Computed values

## Bi$_2$YO$_4$Cl (P4/mmm)
r²SCAN results
ΔE(VB1–VB2): 0.61 eV

## Bi$_2$Y$_3$S (P$\bar{3}$m1)
r2SCAN+rVV10 results
ε$_1$ at 633 nm: 7.8
imaginary part of the dielectric function at 633 nm: 11

## ZrFeCo2 (R-3m)
r²SCAN results
average QTAIM charge of Zr: 1.48 e
average QTAIM charge of Fe: -0.20 e
average QTAIM charge of Co: -0.64 e

## YCuS$_2$(100) (Pnma)/gallium oxide (100) (C2/m)
r2SCAN+rVV10 results
W$_{sep}$: 0.420 J/m^2
minimum interfacial distance: 2.36 angstrom
interfacial dipole energy: 0.830 eV

## Pt2Zn3Sn2 (P63/mmc)
r²SCAN results
resistivity–mean free path product along the worst axis: 24.2 ×10⁻¹⁶ Ω m²

## Mo$_3$Ga(110) (Pm$\bar{3}$n)/barium titanate (010) (Amm2)
r2SCAN+rVV10 results
remark: this method failed a lab check: work of separation
W$_{sep}$: 2.00 J/m^2

## Ti$_8$CN$_2$ (C2/m), dilute Li impurity
r²SCAN results
ΔH$_{sol}$(Li): 1.98 eV
solution energy of Li at the solubility limit: 1.98 eV
misfit volume of Li: -2.0 Å³

## GaBa$_2$Sb$_2$ (Ibam)
r2SCAN+rVV10 results
Ba 5d partial density of states at the Fermi level per eV per Ba atom: 0.41
Ga 4s partial density of states at the Fermi level per eV per Ga atom: 0.28
Ga 4p partial density of states at the Fermi level per eV per Ga atom: 0.075
Sb 5s partial density of states at the Fermi level per eV per Sb atom: 0.009
Sb 5p partial density of states at the Fermi level per eV per Sb atom: 0.29

## C$_4$H$_7$N$_3$O$_2$S (P2/c)
r2SCAN+rVV10 results
distance to the convex hull: 61 meV per atom
cohesive energy: 4.59 eV atom⁻¹
volumetric mass density: 1.71 g cm⁻³

## SnGaMgS$_4$ (Imma)
HSE results
calculated bandgap: 0.00 eV

## amorphous silicon aluminum oxynitride (Al/(Si+Al) = 0.28, N/(N+O) = 0.37)
r²SCAN results
remark: a learned potential made the glass
static relative permittivity: 6.728

## NaBiCo2F8 (Cmmm, No. 65)
r2SCAN+U results
distance to the convex hull: 72 meV per atom
volumetric mass density: 4.99 g cm⁻³
heat of formation with spin-orbit effects included: -2.448 eV atom⁻¹

## Pt$_4$Rh$_3$Ru$_2$(1 0 0) slab (C2/m), 16.4 Å film
GGA-PBEsol results
electron work function: 5.16 eV

## Pd$_3$Sn(110) (Pm$\bar{3}$m)/zinc tin arsenide (110) (I$\bar{4}$2d)
r2SCAN+rVV10 results
minimum interfacial distance: 2.41 angstrom
interfacial dipole energy: -0.47 eV

## tantalum/indium phosphide (110) contact
r2SCAN with HSE06 band edges results
remark: this method failed a lab check: a barrier's change between two contacts on one III–V crystal; this method failed a lab check: a barrier's change between two nitrides or other such compounds on Si or Ge
electron injection barrier: 0.51 eV
hole injection barrier: 0.83 eV

## ZnAl2B28 (P1, No. 1), p-type conduction
r2SCAN+SOC results
remark: The undoped crystal's own electrons and holes change the coefficient by 10 μV/K or more up to 10¹⁹ per cm³ at 900 K, and the second set's often at heavier doping and lower temperature too. Those values hang on the gap, and on giving electrons and holes the same relaxation time. r2SCAN usually makes a gap too narrow. HSE06 gives these bands a gap of 1.27 eV
Seebeck coefficient at 600 K and a carrier concentration of 1e+18 cm⁻³: 649 μV/K
Seebeck coefficient at 600 K and a carrier concentration of 1e+19 cm⁻³: 460 μV/K
Seebeck coefficient at 600 K and a carrier concentration of 1e+20 cm⁻³: 265 μV/K
Seebeck coefficient at 600 K and a carrier concentration of 1e+21 cm⁻³: 90 μV/K

## Ca3Ga2P4 (Pnnm), at 600 K
r²SCAN results
κ-weighted median phonon group velocity for transport along the most conductive direction: 2.6 km s⁻¹
τ$_{median}$ of heat carriers along the axis of largest κ: 4.0 ps

## GaPtLaSi (Cmcm)
r²SCAN results
bulk modulus: 110 GPa

## ordered Hf$_{0.25}$Zr$_{0.75}$Ru (Pmmm)
r²SCAN results
ε$_1$ at 633 nm: 5.3
imaginary part of the dielectric function at 633 nm: 24

## amorphous Ta2O5, interstitial C, mean over sites
HSE results
remark: this method missed its lab check; a learned potential made the glass
E$_{vert}$(-1→0) referenced to the valence band maximum: 2.49 eV
vertical trap depth below the conduction band edge for q = -1 → 0: 2.39 eV
E$_{vert}$(-1→-2) referenced to the valence band maximum: 4.81 eV
vertical trap depth below the conduction band edge for q = -1 → -2: 0.10 eV
E$_{vert}$(-2→-1) referenced to the valence band maximum: 2.49 eV
vertical trap depth below the conduction band edge for q = -2 → -1: 2.39 eV

## SrNiCu3 (Cmcm)
r²SCAN results
width of the hyperbolic frequency range: 0.00 eV
mean imaginary part of the interband dielectric function from 800 to 2500 nm: 45

## monoclinic gadolinium tungstate, at 600 K
r²SCAN results
lattice contribution to the thermal conductivity: 1.3 W/(m K)
isotopically pure lattice thermal conductivity: 1.3 W/(m K)
lattice thermal conductivity including grain-boundary scattering (100 nm grains): 1.2 W/(m K)
lattice thermal diffusivity: 0.48 mm²/s
C$_V$/V: 2.72 MJ/(m³ K)
anharmonic phonon line width in % of frequency (heat-capacity-weighted average): 5.7

## CaAl3 (P63/mmc)
r²SCAN results
bulk modulus: 63 GPa

## Ga$_6$Ir$_7$Y$_4$ (Im$\bar{3}$m)
r²SCAN results
interband ε$_2$ at 0.5 eV: 73
interband ε$_2$ at 0.75 eV: 68
interband ε$_2$ at 1 eV: 32
interband ε$_2$ at 1.25 eV: 23
interband ε$_2$ at 1.5 eV: 14
interband ε$_2$ at 2 eV: 15

## MoMn2Ir (Imm2)
r²SCAN results
max. atomic-sphere spin moment m$_s$: 3.42 μ_B

## CrW (Imma)
r²SCAN results
electric field gradient (EFG) V$_{zz}$ at tungsten nuclei: 6.31 ×10²¹ V/m²
asymmetry parameter of the electric field gradient at W: 0.02
electric field gradient (EFG) V$_{zz}$ at chromium nuclei: -1.29 ×10²¹ V/m²
asymmetry parameter of the electric field gradient at Cr: 0.06
magnitude of C$_Q$(Cr): 4.68 MHz
highest nuclear quadrupole resonance frequency of chromium: 2.34 MHz

## CeSrRbCl$_6$ (P$\bar{3}$1c)
r2SCAN+U results
shortest Ce–Cl distance: 2.78 angstrom
shortest Sr–Cl distance: 2.90 angstrom
shortest Rb–Cl distance: 3.32 angstrom

## AlMnBa$_2$S$_5$ (Cmc2$_1$)
r2SCAN+rVV10 results
ΔE to next VB (same spin): 0.66 eV

## CuBiRbCl$_6$ (C2)
r2SCAN+U+rVV10 results
magnitude of C$_Q$(Bi): 160 MHz
highest nuclear quadrupole resonance frequency of bismuth: 25.7 MHz
electric field gradient (EFG) V$_{zz}$ at copper nuclei: -16.0 ×10²¹ V/m²
asymmetry parameter of the electric field gradient at Cu: 0.02
magnitude of C$_Q$(Cu): 85.1 MHz
highest nuclear quadrupole resonance frequency of copper: 42.6 MHz

## ZrAgZn (P-62m), +3.6% shear strain between [0001] and [1-100]
r²SCAN results
calculated bandgap: 0.00 eV

## body-centered tetragonal gallium(1 0 1) slab, 9.5 Å film
HSE12s results
remark: doubtful
near-Fermi-level density of states (DOS, window half-width ≈ 0.2 eV): 0.273 states/eV per atom

## Tl$_2$Na$_3$Br$_5$ (C2/m)
r²SCAN results
volume: 31.2 Å³/atom